DFT results

[EAM (force field)] TaNi3 (space group Pmmn): cell volume (8 atoms) = 95.45 Å³, volume per atom = 11.93 Å³
[r2SCAN] PtPb (space group P63/mmc): cell volume = 89.58 Å³, number of atoms in the cell = 4
[HSE06] La4SbP2Te (space group P2/m): cell volume = 245.3 Å³, number of atoms in the cell = 8
[PET-MAD-S 1.6 (machine-learned potential)] HfTi2CN2 (space group Imm2): cell volume = 126.6 Å³, number of atoms in the cell = 12, volume per atom = 10.55 Å³
[PBE] Y2Tl2S3O (space group Pm): cell volume (8 atoms) = 201.5 Å³, volume per atom = 25.19 Å³
[r2SCAN] Zn3Rh2NiMg3 (space group P-62m): cell volume = 133.2 Å³, number of atoms in the cell = 9
[HSEsol] Co3WMo2V3Ti3 (space group Imm2): cell volume (Z = 2) = 314.1 Å³, volume per atom = 13.09 Å³
[optB88-vdW] CaZrB4 (space group P6/mmm): cell volume = 67.26 Å³, number of atoms in the cell = 6, volume per atom = 11.21 Å³
[PBEsol] Ga3In3NAs5 (space group Pm): cell volume = 275.6 Å³, number of atoms in the cell = 12
[r2SCAN] MnFe14Ga (space group Cmmm): cell volume (32 atoms) = 382.7 Å³, volume per atom = 11.96 Å³
[r2SCAN] SrMoSiO6 (space group P-1): cell volume (Z = 8) = 1117 Å³
[SevenNet-0 (machine-learned potential)] SnHg3Ca2 (space group R-3m): cell volume (hexagonal axes, 18 atoms) = 492.7 Å³
[optB88-vdW] HgCd2S3 (space group Imm2): cell volume = 315.1 Å³, number of formula units Z = 2
[HSE06+D3] SiF4 (space group I-43m) (remark: doubtful: two programs disagree under rVV10): cell volume (Z = 2) = 159.6 Å³, volume per atom = 15.96 Å³
[RPBE] Si: cell volume = 166.1 Å³, number of atoms in the cell = 8
[r2SCAN] Zn4CuRu (space group C2/m): cell volume (12 atoms) = 158.5 Å³